First-principles data

Calculations on InSmTe2 (space group No. 166) with PBEsol yield a unit cell volume (hexagonal axes, 12 atoms) of 389.8 Å³.

With r2SCAN+D4, we obtain for La2GeBr2 (space group R-3m) a volume of the conventional unit cell (hexagonal axes) of 510.1 Å³, a number of formula units Z of 3 and a volume per atom of 34.01 Å³.

Calculations on ordered Al0.25Ga0.75N (space group No. 25) with PET-OMat-S (machine-learned potential) yield a unit cell volume (8 atoms) of 91.75 Å³.

With r²SCAN, we obtain for AlWZrC (space group No. 187) a volume of the unit cell of 119.8 Å³ and a number of formula units Z of 2.

With PBEsol, we obtain for L12 Pt3Pb (space group Pm-3m) a cell volume V of 67.33 Å³, a number of formula units Z of 1 and a volume per atom of 16.83 Å³.

With SevenNet-0 (machine-learned potential), we obtain for In2TlKCl4 (space group No. 10) a conventional cell volume (Z = 1) of 266.2 Å³.

Calculations on Ag2Li4Te3 (space group No. 164) with PBEsol yield a volume of the conventional unit cell of 203.4 Å³ and a number of formula units Z of 1.

Calculations on InAlP2 (space group P-4m2) with GFN1-xTB (tight binding) yield a volume of the unit cell of 190.6 Å³, a number of formula units Z of 2 and a volume per atom of 23.83 Å³.